Calculated properties

Compound & Space group & Method & Result \\
\hline
ScTe4 & P4/mcc, no. 124 & r²SCAN+rVV10 & volumetric mass density 5.91 g/cc; formation energy ΔEcp relative to the most competing phases 67 meV per atom; cohesion energy 3.50 eV/atom; DOS(EF) 0.36 per eV per atom \\
RaSnSe2 & Cm, no. 8 & hybrid DFT (HSE06) & theoretical energy gap 1.09 eV \\
BaSr3(O2)4 & Cmmm, no. 65 & hybrid DFT (HSE06) & theoretical energy gap 4.38 eV \\
GaTiO3I & R-3, no. 148 & derived from G0W0@r²SCAN & bandgap calculated with G0W0 3.82 eV \\